Simulation summary

We ran r2SCAN+SOC on RbK3Cl4 (Pm-3m) and found that its r2SCAN gap with SOC is 5.74 eV.

When CsRb3Te2 (P-4m2) is calculated with r2SCAN+SOC, the r2SCAN gap with SOC is 2.07 eV.

When rhombohedral cesium silver yttrium chloride (CsAg₂YCl₆) (R3) is calculated with r2SCAN+SOC, the r2SCAN gap with SOC is 2.90 eV.

We ran r2SCAN+SOC on monoclinic francium radium niobium oxide (Fr₂RaNb₂O₇) (C2/m) and found that its r2SCAN gap with SOC is 2.75 eV.

When trigonal Nb₃SeBr₃Cl₄ (P3m1) is calculated with r2SCAN+SOC, the r2SCAN gap with SOC is 0.99 eV.

We ran r2SCAN+SOC on rhombohedral intermetallic Sr₄HgSn₂ (R3̄m) and found that its r2SCAN gap with SOC is 0.23 eV.

When cubic lithium thallium scandium fluoride (LiTl₂ScF₆) (Fm3̄m) is calculated with r2SCAN+SOC, the r2SCAN gap with SOC is 4.62 eV.

We ran r2SCAN+SOC on monoclinic ammonium squarate (P2₁/c) and found that its r2SCAN gap with SOC is 3.20 eV.

We ran r2SCAN+SOC on P2TeO6F2 (P-3) and found that its r2SCAN gap with SOC is 3.89 eV.

We ran r2SCAN+SOC on YMgB5O10 (P21/c) and found that its r2SCAN gap with SOC is 6.76 eV.

We ran r2SCAN+SOC on tetragonal lithium magnesium hafnium sulfide (Li₂MgHfS₄) (I4̄m2) and found that its r2SCAN gap with SOC is 1.21 eV.

When monoclinic C₁₅H₁₂N₂O₂ (P2₁) is calculated with r2SCAN+SOC, the r2SCAN gap with SOC is 2.90 eV.